Computed values

amorphous AlBaMgSiOxNy (Al:Ba:Mg:Si = 46:20:19:15, O:N = 84:16) by r2SCAN+rVV10 (remark: a learned potential made the glass) => isochoric specific heat capacity from harmonic phonons at 100 K 0.214 J g⁻¹ K⁻¹, isochoric specific heat capacity from harmonic phonons at 150 K 0.331 J g⁻¹ K⁻¹, isochoric specific heat capacity from harmonic phonons at 200 K 0.428 J g⁻¹ K⁻¹, isochoric specific heat capacity from harmonic phonons at 250 K 0.506 J g⁻¹ K⁻¹, isochoric specific heat capacity from harmonic phonons at 300 K 0.567 J g⁻¹ K⁻¹, isochoric specific heat capacity from harmonic phonons at 400 K 0.651 J g⁻¹ K⁻¹